Simulation summary

- 3R delafossite YCuO2: r2SCAN + SOC valence spin splitting 0.00 meV, valence spin splitting coefficient α 0.00 eV Å, conduction spin splitting 0.00 meV, conduction spin splitting coefficient α 0.00 eV Å
- Zr3Au2Al (Fd-3m), scandium replacing zirconium, 1 in 12: r2SCAN lattice constant a 12.36 Å, mean distance from the doped site to its 14 nearest neighbours 3.196 Å, change in volume per atom -0.076 %
- Mg4PdAg2 (R-3m): WC (remark: doubtful: it includes the strain energy of another functional's geometry) formation energy -0.33 eV/atom
- CsAgCoCl4 (P21/m): r2SCAN+U+rVV10 energy above hull 42 meV/atom, density 3.87 g/cm³
- BaTiO3 (C2221), interstitial H: DD-RSH-CAM (remark: further charges may be stable) transition level above valence band (+1/0) 4.19 eV
- amorphous Ge44Sb19Se37: r2SCAN with HSE06's shift (remark: a learned potential made the glass; this method failed a lab check: Tauc gap, between like materials) computed Tauc gap 0.550 eV
- Ti4CrGa3 (I4/mcm), double counting: fixed, bands: pbesol, kelvin: 600: PBEsol+DMFT at 600 K with a fixed double counting, paramagnetic paramagnet's gap by DMFT 0.0 eV, mass enhancement by DMFT 1.45, electronic heat capacity coefficient γ by DMFT, per formula unit 35.0 mJ/(mol K²), lasting local moment by DMFT 1.01 μB, instantaneous local moment by DMFT 2.43 μB
- Cs3Pu2Cl9 (R-3c): r2SCAN+U field gradient Vzz (Cs) -2.99 ×10²¹ V/m², field gradient's asymmetry (Cs) 0.09, quadrupole coupling size (Cs) 0.248 MHz, highest NQR line (Cs) 0.053 MHz